Simulation summary

- orthorhombic BaTi$_{2}$O$_{5}$ in No. 62, $\mathrm{O_{i}}$: hybrid DFT (HSE06) transition level above valence band (+2/+1) 0.96 eV, transition level below conduction band (+2/+1) 3.57 eV, transition level above valence band (+1/0) 1.16 eV, transition level below conduction band (+1/0) 3.37 eV, transition level above valence band (0/-2) 3.19 eV, transition level below conduction band (0/-2) 1.34 eV
- bixbyite Y$_{2}$O$_{3}$, $\mathrm{N_{O}}$–$\mathrm{H_{i}}$ center: hybrid DFT (HSE06) (remark: the host may rearrange around N_O–H_i(+5); N_O–H_i(+5) may not be converged) transition level above valence band (+5/+4) 0.90 eV, transition level below conduction band (+5/+4) 4.76 eV